First-principles data

r²SCAN run on InNbTeO5(TeO3) [Pca21, No. 29] finished: NLO coefficient d_powder = 3.99 pm/V, maximum SHG coefficient d for parallel pump and harmonic polarizations = 5.07 pm/V, Miller coefficient = 0.070 pm/V
r²SCAN run on Y3GaO6 [Cmc21, No. 36] finished: NLO coefficient d_powder = 0.98 pm/V, maximum SHG coefficient d for parallel pump and harmonic polarizations = 1.66 pm/V, Miller coefficient = 0.043 pm/V
r²SCAN run on ordered Ga0.5Al0.5P [R3m, No. 160] finished: NLO coefficient d_powder = 23.9 pm/V, maximum SHG coefficient d for parallel pump and harmonic polarizations = 34.1 pm/V, Miller coefficient = 0.061 pm/V
r²SCAN run on AgSc5S8 [F-43m] finished: NLO coefficient d_powder = 12.8 pm/V, maximum SHG coefficient d for parallel pump and harmonic polarizations = 17.4 pm/V, refraction index = 2.573, Miller coefficient = 0.072 pm/V
r²SCAN run on SrTaAsO6 [P312, No. 149] finished: NLO coefficient d_powder = 1.31 pm/V, maximum SHG coefficient d for parallel pump and harmonic polarizations = 1.89 pm/V, Miller coefficient = 0.073 pm/V
r²SCAN run on ordered Cd0.5Zn0.5Se [P3m1, No. 156] finished: NLO coefficient d_powder = 15.4 pm/V, maximum SHG coefficient d for parallel pump and harmonic polarizations = 37.0 pm/V, Miller coefficient = 0.097 pm/V
r²SCAN run on Mg3ZnO4 [P-43m] finished: NLO coefficient d_powder = 1.45 pm/V, maximum SHG coefficient d for parallel pump and harmonic polarizations = 1.98 pm/V, refraction index = 1.767, Miller coefficient = 0.152 pm/V
r²SCAN run on quartz-type boron phosphate finished: NLO coefficient d_powder = 0.49 pm/V, maximum SHG coefficient d for parallel pump and harmonic polarizations = 0.71 pm/V, Miller coefficient = 0.101 pm/V
r²SCAN run on NbCoSn half-Heusler finished: NLO coefficient d_powder = 99.8 pm/V, maximum SHG coefficient d for parallel pump and harmonic polarizations = 136 pm/V, refraction index = 4.682, Miller coefficient = 0.011 pm/V
r²SCAN run on Y6Al2SiS14 [P3] finished: NLO coefficient d_powder = 3.12 pm/V, maximum SHG coefficient d for parallel pump and harmonic polarizations = 6.63 pm/V, Miller coefficient = 0.021 pm/V
r²SCAN run on Sr9As4S15 [R3m] finished: NLO coefficient d_powder = 13.8 pm/V, maximum SHG coefficient d for parallel pump and harmonic polarizations = 28.7 pm/V, Miller coefficient = 0.201 pm/V
r²SCAN run on LaBS3 [Pna21, No. 33] finished: NLO coefficient d_powder = 12.5 pm/V, maximum SHG coefficient d for parallel pump and harmonic polarizations = 19.3 pm/V, Miller coefficient = 0.105 pm/V
r²SCAN run on Sr2Ag2TeSeF2 [P4mm, No. 99] finished: NLO coefficient d_powder = 3.11 pm/V, maximum SHG coefficient d for parallel pump and harmonic polarizations = 3.72 pm/V, Miller coefficient = 0.036 pm/V
r²SCAN run on Ag(C8H6ON4S)(PF6) [Cm] finished: NLO coefficient d_powder = 19.4 pm/V, maximum SHG coefficient d for parallel pump and harmonic polarizations = 34.0 pm/V, Miller coefficient = 2.131 pm/V
r²SCAN run on BaSrMgP2 [Cmc21, No. 36] finished: NLO coefficient d_powder = 9.75 pm/V, maximum SHG coefficient d for parallel pump and harmonic polarizations = 14.0 pm/V, Miller coefficient = 0.038 pm/V
r²SCAN run on MgInAlO4 [P4122, No. 91] finished: NLO coefficient d_powder = 0.00 pm/V, maximum SHG coefficient d for parallel pump and harmonic polarizations = 0.00 pm/V
r²SCAN run on magnesium indium oxide [P4122, No. 91] finished: NLO coefficient d_powder = 0.00 pm/V, maximum SHG coefficient d for parallel pump and harmonic polarizations = 0.00 pm/V
r²SCAN run on Na2HPO3·5H2O [Pmn21] finished: NLO coefficient d_powder = 0.14 pm/V, maximum SHG coefficient d for parallel pump and harmonic polarizations = 0.24 pm/V, Miller coefficient = 0.093 pm/V
r²SCAN run on sodium cyanate [R3m, No. 160] finished: NLO coefficient d_powder = 0.86 pm/V, maximum SHG coefficient d for parallel pump and harmonic polarizations = 1.79 pm/V, Miller coefficient = 0.582 pm/V
r²SCAN run on SrZrGe2O7 [C2, No. 5] finished: NLO coefficient d_powder = 1.16 pm/V, maximum SHG coefficient d for parallel pump and harmonic polarizations = 1.67 pm/V, Miller coefficient = 0.080 pm/V
r²SCAN run on Ba2InSbS5 [Cmc21, No. 36] finished: NLO coefficient d_powder = 4.88 pm/V, maximum SHG coefficient d for parallel pump and harmonic polarizations = 7.13 pm/V, Miller coefficient = 0.030 pm/V
r²SCAN run on ScInSe3 [Cmc21, No. 36] finished: NLO coefficient d_powder = 12.7 pm/V, maximum SHG coefficient d for parallel pump and harmonic polarizations = 20.7 pm/V, Miller coefficient = 0.035 pm/V
r²SCAN run on Al7Te10 [R32, No. 155] finished: NLO coefficient d_powder = 6.51 pm/V, maximum SHG coefficient d for parallel pump and harmonic polarizations = 9.43 pm/V, Miller coefficient = 0.030 pm/V
r²SCAN run on KBiP2Se6 [P21] finished: NLO coefficient d_powder = 31.4 pm/V, maximum SHG coefficient d for parallel pump and harmonic polarizations = 70.9 pm/V, Miller coefficient = 0.119 pm/V
r²SCAN run on Sr7CaPt2O12 [R32] finished: NLO coefficient d_powder = 0.32 pm/V, maximum SHG coefficient d for parallel pump and harmonic polarizations = 0.46 pm/V, Miller coefficient = 0.009 pm/V
r²SCAN run on ordered CuIn0.5Al0.5SeS [P1, No. 1] finished: NLO coefficient d_powder = 24.5 pm/V, maximum SHG coefficient d for parallel pump and harmonic polarizations = 50.6 pm/V, Miller coefficient = 0.083 pm/V
r²SCAN run on CeHf3O8 [P1, No. 1] finished: NLO coefficient d_powder = 7.36 pm/V, maximum SHG coefficient d for parallel pump and harmonic polarizations = 13.0 pm/V, Miller coefficient = 0.089 pm/V
r²SCAN run on TlBe2(BO3)F2 [R32, No. 155] finished: NLO coefficient d_powder = 0.51 pm/V, maximum SHG coefficient d for parallel pump and harmonic polarizations = 0.74 pm/V, Miller coefficient = 0.110 pm/V
r²SCAN run on LaTiSbO6 [P312, No. 149] finished: NLO coefficient d_powder = 1.00 pm/V, maximum SHG coefficient d for parallel pump and harmonic polarizations = 1.44 pm/V, Miller coefficient = 0.029 pm/V